## BaSb3 (C2/m, monoclinic)
r2SCAN results
cell volume (Z = 4): 572.6 Å³

## SrSi2-type barium disilicide
r2SCAN+rVV10 results
cell volume: 302.7 Å³
number of atoms in the cell: 12
volume per atom: 25.23 Å³

## AgAuF6 (P-3, trigonal)
r2SCAN results
cell volume: 401.0 Å³
number of atoms in the cell: 24

## TaNbP2 (Pc)
PBEsol results
cell volume (8 atoms): 123.9 Å³